DFT results

Calculations on GeSi2N4 (R3m) with MACE-MPA-0 (machine-learned potential) yield a cell volume V (hexagonal axes) of 376.2 Å³ and a number of atoms in the cell of 42. Calculations on chalcopyrite cadmium silicon arsenide with DFT-PBE yield a cell volume V (16 atoms) of 396.3 Å³ and a volume per atom of 24.77 Å³. Calculations on Zr<sub>4</sub>Mo<sub>5</sub>Mn<sub>3</sub> (P6<sub>3</sub>/mmc) with DFT-PBE yield a cell volume V (24 atoms) of 408.2 Å³ and a volume per atom of 17.01 Å³. With DFT-PBE, we obtain for ZrTiSi2 (Pmmm) a cell volume V of 65.55 Å³ and a number of formula units Z of 1. Calculations on Sr<sub>3</sub>Sc<sub>2</sub>O<sub>5</sub>Se (P4/mmm) with DFT-r2SCAN yield a cell volume V of 182.6 Å³ and a number of formula units Z of 1. Calculations on Hf<sub>3</sub>Ga<sub>2</sub> (P4/mbm) with PET-OMAD-S (machine-learned potential) yield a cell volume V (Z = 2) of 188.1 Å³. With PBE+D3(BJ), we obtain for AuSbCl<sub>2</sub>I<sub>2</sub> (P3m1) a cell volume V of 176.5 Å³ and a number of atoms in the cell of 6. Calculations on Na<sub>2</sub>TaNbO<sub>6</sub> (R3) with DFT-r2SCAN yield a cell volume V (hexagonal axes) of 356.7 Å³ and a number of formula units Z of 3.